{"compound": "tetragonal RuOF", "space_group": "P4_2/m", "method": "r2SCAN shifted to the HSE06 gap", "theoretical onset energy in excess of the band gap Eg [eV]": 0.00, "photon energy at which the direct absorption coefficient reaches 10 μm⁻¹ [eV]": 1.79, "589 nm absorption coefficient due to k-conserving transitions [per μm]": 28, "ideal solar cell efficiency η (thickness L = 0.5 μm, direct absorption) [%]": 27.5}
{"compound": "Mg2PbBi2", "space_group": "P-3m1", "method": "r2SCAN+rVV10", "electron effective mass mn* (density of states) [m_e]": 0.15, "Nc at 300 K [cm⁻³]": 1.4e+18, "spacing of the two lowest CBs [eV]": 0.81, "hole mass [m_e]": 0.33, "hole DOS mass mdh [m_e]": 0.96, "effective density of states at the valence band edge at 300 K [cm⁻³]": 2.3e+19}
{"compound": "Rb3NaTi2Cl9", "space_group": "Cm", "method": "r2SCAN+U+rVV10 shifted to the HSE06 gap", "n(0)": 2.04, "electronic contribution to the dielectric constant": 4.16, "n at 589 nm": 1.68, "optical anisotropy Δn in the long-wavelength limit": 0.218, "birefringence value (Δn) at λ = 589 nm": 0.046, "photon energy at which the direct absorption coefficient reaches 1 μm⁻¹ [eV]": 0.91}
{"compound": "monoclinic BaNiReO6", "space_group": "C2", "method": "r2SCAN+U", "energy above the convex hull [meV/atom]": 95, "calculated density [g/cc]": 6.10, "E_form (SOC) [eV per atom]": -1.972}
{"compound": "trigonal NiPt2O6", "space_group": "P-31m", "method": "r2SCAN+U", "plasma frequency [eV]": 1.32, "rms Fermi velocity ⟨v_F²⟩^(1/2) [×10⁵ m/s]": 1.53, "product of resistivity and mean free path [×10⁻¹⁶ Ω m²]": 45.5, "minimum unscreened plasma frequency [eV]": 1.11, "ωp,max [eV]": 1.66, "resistivity × MFP along the best axis [×10⁻¹⁶ Ω m²]": 29.0}
{"compound": "Ni2PtCu2Ga2", "space_group": "C2/m", "method": "r²SCAN", "heat of formation [eV per atom]": -0.3}
{"compound": "hexagonal CaAuP", "space_group": "P6_3/mmc", "method": "GGA-PBEsol", "bulk modulus [GPa]": 78}
{"compound": "trigonal Hf3CoNi2Si3", "space_group": "P3m1", "method": "WC", "remark": "doubtful: it includes the strain energy of another functional's geometry", "heat of formation [eV per atom]": -0.5}
{"compound": "TlPbSbCl6", "space_group": "P-31c", "method": "r2SCAN+rVV10 shifted to the HSE06 gap", "ordinary-ray index of refraction at a wavelength of 589 nm": 2.15, "refractive index along the c axis at 589 nm": 2.12}
{"compound": "amorphous B34Si29N21H16 at 2.310 g/cm³", "method": "r2SCAN+rVV10", "remark": "a learned potential made the glass", "Young's modulus E [GPa]": 151.222, "average coordination number": 4.026, "average bond length d_avg [Å]": 1.850, "formation energy relative to the pure elements [eV per atom]": -0.250, "pressure P [GPa]": 2.493}
{"compound": "monoclinic C11H20Cl2GeN2", "space_group": "Cc", "method": "r2SCAN+rVV10 shifted to the HSE06 gap", "n(0)": 1.70, "electronic contribution to the dielectric constant": 2.91, "n at 589 nm": 1.74, "optical anisotropy Δn in the long-wavelength limit": 0.091, "birefringence value (Δn) at λ = 589 nm": 0.097, "reciprocal dispersive power": 31}
{"compound": "orthorhombic Ti2PS10", "space_group": "P2_12_12", "method": "r2SCAN+rVV10", "bulk modulus [GPa]": 17}
{"compound": "Sb2O3", "space_group": "Fd-3m", "method": "r2SCAN+rVV10 shifted to the HSE06 gap", "photon energy at which the direct absorption coefficient reaches 10 μm⁻¹ [eV]": 4.51, "589 nm absorption coefficient due to k-conserving transitions [per μm]": 0.00, "ideal solar cell efficiency η (thickness L = 0.5 μm, direct absorption) [%]": 0.0}
{"compound": "Mg6NiPtPd4", "space_group": "I4/mmm", "system": "+1.6% uniaxial strain along [001], other dimensions held", "method": "MACE-MPA-0 (machine-learned potential)", "remark": "doubtful: it relaxed to a cell whose proportions differ from the given one's by over 8%", "lowest optical-branch frequency at the BZ center (negative for an imaginary mode) [cm⁻¹]": 71.43}
{"compound": "tetragonal ScAu2", "space_group": "I4/mmm", "method": "r²SCAN", "electron-phonon coupling strength": 0.18, "Σλ_ν/λ for the three lowest phonon branches (ν = 1–3) [%]": 44, "SC transition temperature (Tc) [K]": 0.00, "superconducting Tc from anisotropic theory [K]": 0.00, "phonon-enhanced Sommerfeld coefficient [mJ/(K² mol of formula units)]": 2.8, "N_↑(EF) + N_↓(EF) [per eV per atom]": 0.33}
{"compound": "C6H17GeN3S3", "space_group": "P-1", "method": "r2SCAN+rVV10", "ratio of bulk modulus to shear modulus": 2.20, "longitudinal acoustic velocity [km/s]": 3.91, "transverse sound velocity [km/s]": 2.08, "average sound velocity [km/s]": 2.32, "T_Debye [K]": 326, "minimum lattice thermal conductivity κ_min [W/m·K]": 1.0}